DFT (r2SCAN) gives ZnGa2Te4 in I-42m a unit cell volume (14 atoms) of 428.8 Å³. DFT-PBEsol gives orthorhombic Ta3NbSe16I2 in F222 a unit cell volume of 2272 Å³ and a number of atoms in the cell of 88. DFT (r2SCAN) predicts that tetragonal RhPdP in P4/nmm has a unit cell volume of 86.35 Å³ and a number of formula units Z of 2. DFT (r2SCAN) gives ScTiCN in R3m a unit cell volume (hexagonal axes) of 129.7 Å³, a number of atoms in the cell of 12 and a volume per atom of 10.81 Å³. r²SCAN+rVV10 predicts that Rb2LiVCl6 in P-3m1 has a unit cell volume of 245.8 Å³ and a number of atoms in the cell of 10. r²SCANh gives rhombohedral Mg3In2Se6 in R-3m a unit cell volume (hexagonal axes, Z = 3) of 826.6 Å³. PET-OMat-S (machine-learned potential) predicts that trigonal CdZnSSe in P3m1 has a unit cell volume of 99.42 Å³ and a number of formula units Z of 1. hybrid DFT (HSE06) predicts that double perovskite Cs2NaScBr6 in Fm-3m has a unit cell volume of 1405 Å³, a number of atoms in the cell of 40 and a volume per atom of 35.13 Å³.